Simulation summary

Crystal; Space group; Functional; Result
Sr2IrH5; I4mm, tetragonal; MACE-MPA-0 (machine-learned potential); "conventional cell volume (Z = 2) 225.2 Å³; volume per atom 14.07 Å³"
Rb3Na3As2; R-3m, rhombohedral; LDA; "conventional cell volume (hexagonal axes) 815.3 Å³; number of atoms in the cell 24; volume per atom 33.97 Å³"
strontium metatantalate; P4/mmm, tetragonal; PET-OMat-S (machine-learned potential); conventional cell volume (9 atoms) 126.4 Å³
CaTiN2O8; C2/m, monoclinic; MACE-MPA-0 (machine-learned potential); conventional cell volume (24 atoms) 269.8 Å³
Mg3VCo4; R-3m; GGA-PBEsol; "conventional cell volume (hexagonal axes, Z = 3) 300.8 Å³; volume per atom 12.53 Å³"
NbMo; Fd-3m, cubic; PET-OMAD-S (machine-learned potential); conventional cell volume (16 atoms) 260.5 Å³
SrNi7Al8; P63/mmc; r²SCAN; conventional cell volume (Z = 2) 451.8 Å³
K2NiF4-type strontium orthostannate; I4/mmm, tetragonal; rigid-ion Morse (force field); "conventional cell volume (14 atoms) 210.4 Å³; volume per atom 15.03 Å³"
hexagonal dinickel phosphide; -; OFR2; "conventional cell volume (9 atoms) 97.92 Å³; volume per atom 10.88 Å³"
VRuSi; P6_3/mmc, hexagonal; r²SCAN; conventional cell volume (Z = 2) 77.82 Å³
ScRh3B2; P6/mmm, hexagonal; r²SCAN-L; conventional cell volume (Z = 1) 76.45 Å³
YTeBr; Pmmn; HSE06+D3; "conventional cell volume (Z = 2) 212.2 Å³; volume per atom 35.36 Å³"
vanadium monosulfide; Pnma, orthorhombic; SevenNet-0 (machine-learned potential); "conventional cell volume 107.7 Å³; number of atoms in the cell 8"
AgCu4S4; P-3m1, trigonal; PET-OMat-S (machine-learned potential); "conventional cell volume 154.6 Å³; number of atoms in the cell 9"
La2Ag5PtAl4; Cmmm, orthorhombic; GGA-PBEsol; "conventional cell volume 466.6 Å³; number of formula units Z 2"
Nb2VZn; P4/mmm, tetragonal; GGA-PBEsol; "conventional cell volume (4 atoms) 61.78 Å³; volume per atom 15.44 Å³"